| compound | space group | theory | result |
|---|---|---|---|
| Ni9Al6Si10 | R3m | r²SCAN | volume of the unit cell (hexagonal axes, 75 atoms) 982.5 Å³; volume per atom 13.10 Å³ |
| O5 Sc2 Sr2 | P4/mmm | r²SCAN | volume of the unit cell (Z = 1) 130.8 Å³ |